KBi5S8 (space group Cm) was studied in HSE06 with spin-orbit coupling where it matters, at 300 K, where its density-of-states mass of the holes in HSE06 equals 1.68 mₑ.
Within HSE06 with spin-orbit coupling where it matters, at 300 K, Ca4LiNaSb2O2 (space group P4/mmm) is found to have a density-of-states mass of the holes in HSE06 of 0.29 mₑ and a density-of-states mass of the electrons in HSE06 of 0.24 mₑ.